First-principles data

[SCAN] Ba2SrCaTe4 in P2/m: cell volume V (8 atoms) = 314.5 Å³, volume per atom = 39.31 Å³
[r2SCAN] PdNiCo10Mn8 in I4/mmm: unit cell volume = 470.4 Å³, number of atoms in the cell = 40
[RPBE] Sn3Hf2O10 in R-3m: volume of the unit cell (hexagonal axes) = 524.9 Å³, number of atoms in the cell = 45, volume per atom = 11.66 Å³
[PET-OMat-S (machine-learned potential)] Al3Ir4Ti in I4/mmm: conventional cell volume = 226.5 Å³, number of formula units Z = 2, volume per atom = 14.16 Å³
[PBEsol] GaCuW4 in I422: unit-cell volume (Z = 2) = 175.7 Å³, volume per atom = 14.64 Å³
[GFN1-xTB (tight binding)] 2H-NbSe2: cell volume = 106.8 Å³, number of formula units Z = 2
[PBE] alpha-NaOH in Cmcm: cell volume V = 134.8 Å³, number of formula units Z = 4
[r2SCAN] Ir2KSbAs in P4/nmm: cell volume V (Z = 2) = 235.6 Å³
[r2SCAN+rVV10] ordered In0.5Ga0.5Sb in Pmc2_1: unit-cell volume (8 atoms) = 251.4 Å³
[r2SCAN] Os3As2 in P-3m1: unit cell volume (Z = 1) = 77.82 Å³
[r2SCAN] Ba4Cu3In in Pmm2: conventional cell volume = 274.3 Å³, number of atoms in the cell = 8, volume per atom = 34.29 Å³
[PW91] GeBiSbSe4 in I-4m2: volume of the conventional unit cell (Z = 2) = 400.1 Å³